First-principles data

According to r2SCAN meta-GGA, Ca$_{8}$In$_{2}$Ga (#12) has an EFG tensor eigenvalue V$_{zz}$ for In of -7.22 ×10²¹ V/m², an EFG asymmetry parameter η at the In site of 0.62, an In NQCC (absolute value) of 135 MHz, a highest-frequency In NQR line of 21.7 MHz and an EFG tensor eigenvalue V$_{zz}$ for Ga of 2.67 ×10²¹ V/m².
At the r2SCAN+rVV10 with HSE06 band edges level, Y on Cd's site in RbCdCl3 (Pnma) shows a zero-phonon line (ZPL) for hole capture at q = 0 of 4.00 eV, a Franck–Condon shift for hole capture at charge 0 of 1.31 eV, an average phonon energy for hole capture in charge state 0 of 21 meV, a lower bound on the Huang–Rhys factor S for hole capture in charge state 0 of 61.0, a classical NMP hole-capture barrier (initial charge state 0) of 1.38 eV and a luminescence peak if a centre of charge 0 captures a hole radiatively of 2.69 eV.
At the r2SCAN+rVV10 level, the Mo$_{2}$GaC(0001) [P6$_{3}$/mmc]/Ti$_{3}$O(0001) [P-31c] interface shows an interface separation energy of 5.76 J/m^2, a shortest film–substrate distance of 2.77 angstrom and a work function of the film minus that of the substrate of 0.16 eV.
According to mBEEF, MgInVCl6 (P312) has a magnetic moment of 0.22 Bohr magnetons per atom.
At the r2SCAN meta-GGA level, AgAu$_{6}$In (#38) shows an average volume of silver atoms by Bader partitioning of 15.7 Å3, an average volume of gold atoms by Bader partitioning of 18.7 Å3 and an average volume of indium atoms by Bader partitioning of 15.4 Å3.
According to r2SCAN with HSE06 band edges, a missing Zn atom (v$_{Zn}$) in 10H-ZnS (Wyckoff site 2b, x = 1/3, y = 2/3, z = 0.1) has a ZPL position for electron capture by a center of charge -1 of 2.05 eV, a relaxation energy E$_{rel}$ (electron capture, initial charge -1) of 0.43 eV, an average phonon energy ⟨ħω⟩ for electron trapping at a defect of charge -1 of 30 meV, a lower-bound estimate of the Huang–Rhys parameter S for electron trapping in charge state -1 of 14.2, a configuration-coordinate crossing-point barrier for electron capture by the -1 charge state of 1.54 eV and a peak emission energy E$_{em}$ for electron capture at charge -1 (if radiative) of 1.62 eV.
According to HSE06 hybrid DFT, MgBeAlNbN$_{4}$ (#7) has a calculated VBM–CBM gap of 4.23 eV.
According to r2SCAN meta-GGA, WPt (#51) has a shortest Pt–Pt distance of 2.74 angstrom and a shortest W–W distance of 2.74 angstrom.
According to r2SCAN+U, Mo$_{2}$P$_{4}$O$_{15}$ (#14) has an EFG tensor eigenvalue V$_{zz}$ for Mo of -2.83 ×10²¹ V/m², an EFG asymmetry parameter η at the Mo site of 0.61, a Mo NQCC (absolute value) of 1.50 MHz and a highest-frequency Mo NQR line of 0.425 MHz.
According to r2SCAN meta-GGA, Zr$_{3}$Ni$_{7}$P$_{4}$ (#12) has an unscreened Drude plasma frequency ħω_p of 2.10 eV, a smallest principal value of unscreened ħω_p of 1.67 eV, a lowest plasmon frequency of 20.27 eV, a solar absorptance of an opaque sample of 48 %, a visible light transmission (VLT) through a 10 nm film of 23 % and a width of the hyperbolic frequency range of 0.00 eV.
According to r2SCAN+U, NiCrO$_{4}$ (#12) has a hole band mass in a direction inclined at 21° to [001] of 4.2 m_e, a hole mass along the b-axis of 5.0 m_e and an effective mass of holes in a direction inclined at 3° to [101] of 6.4 m_e.
According to r2SCAN meta-GGA, TiPdGe (#62) has a modulus of rigidity (G) of 75.5 GPa, a modulus of elasticity in tension of 196 GPa, a ν of 0.30, a density of 8.12 g cm⁻³, a bulk modulus of 164 GPa and an A^U of 0.30.
According to r2SCAN meta-GGA, ReCoB (Pnma) has an interband contribution to ε$_{2}$ at 3 eV of 21 and an interband contribution to ε$_{2}$ at 5 eV of 12.
According to r2SCAN meta-GGA, cubic perovskite BaRuO$_{3}$ (#221) has a B$_{0}$ of 176 GPa.
According to DFT (PBEsol), ZnFe$_{2}$Se$_{4}$ (#12) has a formation enthalpy of -0.27 eV/atom.
At the r2SCAN meta-GGA level, Ta$_{3}$Ga (#82) shows a Ta 5d projected DOS at the Fermi level (states/eV per Ta atom) of 0.82, a Ga 4s projected DOS at the Fermi level (states/eV per Ga atom) of 0.025 and a Ga 4p projected DOS at the Fermi level (states/eV per Ga atom) of 0.15.